Crystal & Space group & Method & Remark & Total spin moment [μB/formula unit] \\
\hline
Sr2HfRuO6 & I4/m & vdW-DF & - & 2.0 \\
ZnNi₃La₄ & No. 25 & r2SCAN & - & 0.00 \\
Ni₇Pt & No. 187 & HSE06 & another spin order may be lower & 6.12 \\
HgCa₂Br₆ & No. 148 & rev-vdW-DF2 & - & 0.00 \\